Simulation summary

r²SCAN+rVV10 run on BiCuSe2 [Pnma], (001) face, top layer Se, then Cu, from the bulk band edges finished: surface electron affinity (EA) = 4.69 eV
DFT (r2SCAN) run on KAc4F13 [I-4] finished: minimum actinium–fluorine bond distance d_min = 2.50 Å, distance between nearest fluorine atoms = 2.57 Å, minimum potassium–fluorine bond distance d_min = 2.61 Å
r²SCAN+rVV10 run on NpSbSe4 [C2/m], Mössbauer signal from 237Np nuclei finished: Np isomer shift relative to NpAl2 = -4 mm/s
DFT (r2SCAN) run on Tl2WO4 (thallium tungstate) [P-3m1] finished: thallium 6s occupation number per atom = 1.8, barycentre of the filled part of the Tl 6s band referenced to the valence band edge E_v = -2.74 eV, thallium 6p occupation number per atom = 0.5, barycentre of the filled part of the Tl 6p band referenced to the valence band edge E_v = -3.06 eV, tungsten 5d occupation number per atom = 3.2, barycentre of the filled part of the W 5d band referenced to the valence band edge E_v = -3.93 eV
hybrid DFT (HSE06) run on VS2F5 [P1] finished: largest unsigned sphere-projected magnetic moment among vanadium sites = 0.75 Bohr magnetons, largest unsigned sphere-projected magnetic moment among sulfur sites = 0.12 Bohr magnetons
PET-MAD-S 1.6 (machine-learned potential) run on Bi2SbTe [R-3m] (remark: doubtful: it relaxed to a cell whose proportions differ from the given one's by over 8%) finished: stiffness matrix element C44 = 37.86 GPa, VRH Poisson's ratio = 0.341, v_L (polycrystal) = 3.156 km s⁻¹, aggregate shear-wave velocity V_S = 1.552 km s⁻¹, Θ_D (elastic) = 162.3 K
DFT-PBEsol run on TiPdAl [P63/mmc] finished: density of states within about 0.2 eV of the Fermi energy = 0.714 states/eV per atom
DFT (r2SCAN) run on ScNi3Ga2 [P63/mmc] finished: electrical resistivity along the a axis at 300 K = 9.6 μΩ cm, c-axis resistivity at 300 K = 29 μΩ cm
DFT (r2SCAN) run on Ca8Pt3Au2 [Cmmm] finished: computed VBM–CBM gap = 0.00 eV
r²SCAN+rVV10 run on 1L-MoSi2N4/1L-tin diselenide finished: binding energy per unit area = 15.9 meV Å⁻², interlayer distance = 3.43 Å, interface dipole energy = -0.123 eV
r²SCAN+U run on ScTi2O5 [Cc] finished: B/G ratio = 2.17, speed of sound (longitudinal) = 8.61 km s⁻¹, transverse sound velocity = 4.60 km s⁻¹, Debye velocity = 5.14 km s⁻¹, T_D = 682 K, κ_min = 2.0 W/mK
DFT (r2SCAN) run on Co2NiZnC [P4/mmm] finished: PDOS(E_F) of cobalt 3d orbitals per eV per atom of Co = 0.31, PDOS(E_F) of nickel 3d orbitals per eV per atom of Ni = 0.10, PDOS(E_F) of zinc 3d orbitals per eV per atom of Zn = 0.002, PDOS(E_F) of carbon 2p orbitals per eV per atom of C = 0.045